First-principles data

When BaZn2 (space group No. 15) is calculated with DFT-r2SCAN, the absolute value of eQV_zz/h at the zinc nucleus is 7.01 MHz and the highest Zn NQR frequency is 1.96 MHz.
When CoIrV6 (space group No. 200) is calculated with DFT-r2SCAN, the shear modulus is 123 GPa, the Young's modulus E is 313 GPa, the Poisson's ratio is 0.28, the ρ is 8.93 g/cm3, the B is 233 GPa and the universal elastic anisotropy index is 0.27.
When GaGeNa (space group No. 194) is calculated with DFT-PBEsol, the lowest zone-centre optic mode frequency (negative when imaginary) is -33.06 1/cm.
We ran r2SCAN+rVV10 on C8H12NNaO10 (space group No. 2) and found that its convex hull distance ΔE_hull is 221 meV/atom, its E_coh is 4.63 eV atom⁻¹ and its ρ is 1.70 g/cm3.
We ran r2SCAN+rVV10 on AlN (11-20) covered by Nb5Te4 (110) (remark: this method failed a lab check: work of separation) and found that its interface separation energy is 0.85 J/m2.
We ran r2SCAN+U on LiNiAsO4 (space group Pnma) (at 300 K) and found that its ω at 50% κ_ph accumulation is 67 1/cm and its ω at 90% κ_ph accumulation is 136 1/cm.
When Br4FK5 (space group No. 139) is calculated with r2SCAN+rVV10, the CBM effective mass is 0.56 m_0.
When Cr4Hf2Si5 (space group No. 72) is calculated with DFT-r2SCAN, the total magnetic moment per atom is 0.00 Bohr magnetons per atom.
When RbBF4 (space group Pnma) is calculated with DFT-r2SCAN, the rms vibrational amplitude of F in the a direction at 298 K is 0.220 angstrom, the square root of the b-axis mean-square displacement of F at 298 K is 0.215 angstrom and the rms displacement of F along c at 298 K is 0.215 angstrom.
We ran r2SCAN with HSE06 band edges on N on O's site in Ba3Y2O6 (space group I4/mmm) (site 4e at 0 0 0.3) (remark: further charges may be stable) and found that its E_c − ε(2+/3+) is 3.02 eV, its ε(1−/0) − E_v is 1.81 eV and its E_c − ε(1−/0) is 2.17 eV.
We ran DFT-r2SCAN on B4PrRh4 (space group No. 137) and found that its R at λ = 450 nm is 53 %, its R at λ = 550 nm is 51 %, its R at λ = 633 nm is 52 % and its R at λ = 650 nm is 53 %.
When F6LaNaRb2 (100) (space group No. 87) (6.3 Å thin film) is calculated with DFT-PBEsol, the calculated E_g^dir is 5.575 eV.
When BaBi2Pd (space group No. 63) is calculated with r2SCAN+rVV10 (remark: metallic, and in good metals electrons carry most of the heat), the Pugh's ductility index (B/G) is 2.72, the speed of sound (longitudinal) is 3.03 km/s, the transverse sound velocity is 1.50 km/s, the average sound velocity is 1.69 km/s, the Debye temperature θ_D is 161 K and the lower limit of lattice thermal conductivity is 0.34 W m⁻¹ K⁻¹.
When Hf2NiS4 (space group No. 8) is calculated with DFT-r2SCAN (remark: without LO-TO splitting), the maximum zone-center phonon frequency (no LO-TO splitting) is 382 1/cm.
We ran r2SCAN0 on alpha-Li2O and found that its calculated E_g^dir is 8.55 eV.
When AsNbZr (space group No. 139) is calculated with TM, the heat of formation is -0.97 eV atom⁻¹.